Simulation summary

Within r²SCAN, PtRu₂O₆ (P3̄m1) is found to have a field gradient Vzz (Ru) of 15.3 ×10²¹ V/m², a field gradient's asymmetry (Ru) of 0.38, a quadrupole coupling size (Ru) of 171 MHz and a highest NQR line (Ru) of 49.9 MHz.